DFT results

| Crystal | Space group | Functional | Volume [Å³/atom] |
|---|---|---|---|
| orthorhombic Fe2Pd3Ni3 | No. 47 | EAM (force field) | 12.8 |
| C10H16MnO9S | P21 | r²SCAN+rVV10 | 9.0 |